First-principles data

When MgHf2ZrN4 (P4/mmm, no. 123) is calculated with r2SCAN, from the optical spectrum, the plasma frequency ω_p of the free electrons is 6.57 eV. We ran r2SCAN, from the optical spectrum on Zr23S32 (P1, no. 1) and found that its plasma frequency ω_p of the free electrons is 2.03 eV. When Hf3Fe8Ga (R3m, no. 160) (wavelength: 633, thickness: 10) is calculated with r2SCAN, from the optical spectrum, the plasma frequency ω_p of the free electrons is 2.74 eV. When TbMnSi (P4/nmm, no. 129) (wavelength: 633, thickness: 10) is calculated with r2SCAN, from the optical spectrum, the plasma frequency ω_p of the free electrons is 1.18 eV. When Ta5Ge3 (I4/mcm, no. 140) is calculated with r2SCAN, from the optical spectrum, the plasma frequency ω_p of the free electrons is 4.03 eV.